compound, symmetry, case, method, atomic volume [A^3/atom]
Cs2CeAs2O8, I41/amd, -, DFT-r2SCAN, 18.8
YLuO3, P2/m, -, DFT-PBEsol, 12.9
Ga2ZnGeN4, I-42m, +1.5% (001) biaxial strain, DFT-PBEsol, 11.5
In6PbTlO12, R-3, -, DFT-r2SCAN, 13.8